Simulation summary

GeI2 in P-3m1, sheet, 4 layers by DFT-LDA -> cleavage energy Ecl 0.14 J m-2
PbZnSeTe in #156, atomically thin sheet, 2 layers by HSE06+D3 -> cleavage energy Ecl 0.18 J m-2
GaSF in #58, atomically thin sheet, 3 layers by HSE06+D3 -> cleavage energy Ecl 0.31 J m-2
SrPb2O2Cl2 in #12, atomically thin sheet, 1 layer by r2SCAN+rVV10 -> cleavage energy Ecl 0.32 J m-2
Mg2SeI2 in #164, atomically thin sheet, 2 layers by HSE06+D3 -> cleavage energy Ecl 0.16 J m-2
LiCN4H2O in #2, atomically thin sheet, 1 layer by r2SCAN+D4 -> cleavage energy Ecl 0.66 J m-2
NbFeS5 in #11, atomically thin sheet, 2 layers by rVV10 -> cleavage energy Ecl 0.45 J m-2
bismuth(III) bromide in #14, atomically thin sheet, 2 layers by SevenNet-0+D3(BJ) (machine-learned potential) -> cleavage energy Ecl 0.18 J m-2
bismuth thiobromide in #11, atomically thin sheet, 5 layers by rVV10 -> cleavage energy Ecl 0.31 J m-2
Sc2PTe2 in R-3m, sheet, 3 layers by rVV10 -> cleavage energy Ecl 0.47 J m-2
P2WO8 in #164, atomically thin sheet, 1 layer by r2SCAN+rVV10 -> cleavage energy Ecl 0.89 J m-2
AcFBrI in #160, atomically thin sheet, 3 layers by r2SCAN+D3(BJ)+SOC -> cleavage energy Ecl 0.19 J m-2